[HSE06] rhombohedral Mg7Se2Te5 in R3m: calculated minimum direct band gap = 2.711 eV, directionally averaged hole effective mass (harmonic mean) = 0.581 m_e
[r²SCAN] orthorhombic FrPH4 in Cmcm: energy above the convex hull = 14 meV atom⁻¹, D_calc = 3.12 g/cm^3, DFT+SOC formation energy = -0.210 eV/atom
[r²SCAN+rVV10] amorphous hafnium silicon aluminum oxide (Hf0.55Si0.34Al0.11O1.945) (remark: a learned potential made the glass; this method failed its lab check; its conductivities tend to be low): κ_AF at 100 K = 0.322 W/(m·K), κ_AF at 150 K = 0.440 W/(m·K), κ_AF at 200 K = 0.529 W/(m·K), κ_AF at 250 K = 0.597 W/(m·K), κ_AF at 400 K = 0.717 W/(m·K), κ_AF at 500 K = 0.759 W/(m·K)
[r²SCAN] cubic LuPdCuCd in F-43m: heat of formation = -0.46 eV/atom
[r²SCAN] orthorhombic Li8Ce7Ge10 in Cmmm: mean Bader basin volume V_Bader of Li = 3.5 Å3, mean Bader basin volume V_Bader of Ce = 23.3 Å3, mean Bader basin volume V_Bader of Ge = 32.7 Å3
[r²SCAN] crystalline HfYN2 on amorphous HfO2 with 4.5 O/nm² between them (remark: a learned potential made the glass): metal work function after separation from the dielectric = 4.642 eV
[HLE16] monoclinic Pb6Se3TeS2 in C2/m: average electron effective mass = 0.22 m_e
[r²SCAN+rVV10] tetragonal VO(PO4) in P4/n: rigidity modulus = 52.0 GPa, Young's modulus of elasticity = 119 GPa, Poisson's coefficient ν = 0.15, D_calc = 3.51 g/cm^3, bulk modulus (K) = 45.1 GPa, A_U = 2.2